Simulation summary

Q: What does r2SCAN with spin–orbit coupling give for holes in nitratine (NaNO3) (R-3c) (remark: The holes are so heavy that they may hop rather than move in bands, which the calculation assumes)?
A: The Seebeck coefficient at 600 K and a carrier concentration of 1e+18 cm⁻³ is 912 μV/K, the Seebeck coefficient at 600 K and a carrier concentration of 1e+19 cm⁻³ is 714 μV/K, the Seebeck coefficient at 600 K and a carrier concentration of 1e+20 cm⁻³ is 515 μV/K and the Seebeck coefficient at 600 K and a carrier concentration of 1e+21 cm⁻³ is 315 μV/K.

Task: estimate the r2SCAN with spin–orbit coupling result for electrons in the conduction band of NaBr·2H$_2$O (P2$_1$/c).
Answer: Seebeck coefficient at 600 K and a carrier concentration of 1e+18 cm⁻³ -475 μV/K, Seebeck coefficient at 600 K and a carrier concentration of 1e+19 cm⁻³ -280 μV/K and Seebeck coefficient at 600 K and a carrier concentration of 1e+20 cm⁻³ -112 μV/K